1. SnSiC2 (space group P-4m2): DFT-PBEsol unit cell volume (4 atoms) 51.53 Å³
2. Nb4Pt5 intermetallic (space group I4/mmm): PET-OMat-S (machine-learned potential) volume of the conventional unit cell 299.6 Å³, number of atoms in the cell 18, volume per atom 16.64 Å³
3. V3O7 (space group C2/m): DFT-r2SCAN unit cell volume (Z = 6) 697.8 Å³
4. CsCrTe2O8 (space group P-3): DFT-r2SCAN unit-cell volume 216.4 Å³, number of atoms in the cell 12
5. Sc9Co3Ga4 intermetallic (space group Pm-3m): DFT-r2SCAN cell volume (Z = 1) 294.2 Å³
6. rock-salt AgBr (space group Fm-3m): optB88-vdW cell volume (Z = 4) 195.3 Å³
7. Cu2NiTiO4 (space group P2/c): r2SCAN+U unit cell volume (32 atoms) 358.7 Å³, volume per atom 11.21 Å³
8. CaCdO2 (space group P4/mmm): WC cell volume 57.20 Å³, number of atoms in the cell 4
9. CrFe2PtPd2 intermetallic (space group C2/m): DFT-PBEsol conventional cell volume (12 atoms) 161.6 Å³, volume per atom 13.47 Å³
10. La6RuRhPt2 intermetallic (space group R3): DFT-r2SCAN unit cell volume (hexagonal axes, 30 atoms) 912.9 Å³
11. Nb2Ni3Co intermetallic (space group R-3m): DFT-PBEsol conventional cell volume (hexagonal axes) 224.4 Å³, number of formula units Z 3, volume per atom 12.46 Å³
12. magnesium iron oxide MgFeO2 (space group P4/mmm): DFT-PBE volume of the conventional unit cell (4 atoms) 41.10 Å³